With DFT-PBEsol, we obtain for triclinic ordered Ba0.5Sr1.5N2Cl [#1] a mean atomic volume of 20.1 Å^3/atom.
Calculations on trigonal SrGaGeH [#156] with DFT-r2SCAN (remark: without LO-TO splitting) yield a maximum zone-center phonon frequency (no LO-TO splitting) of 1199 1/cm.
Calculations on tetragonal K2CdBr2F2 [#139] with r2SCAN + SOC yield a SOC-induced valence-band spin splitting of 0.00 meV, a valence-band linear Rashba/Dresselhaus spin-splitting coefficient of 0.00 eV Å, a conduction band spin-splitting energy of 0.00 meV and a spin-splitting parameter α of the conduction band of 0.00 eV Å.
With DFT-r2SCAN, we obtain for monoclinic ZrTi2Cu2Zn2 [#12] a magnetic moment per atom of 0.00 Bohr magnetons per atom.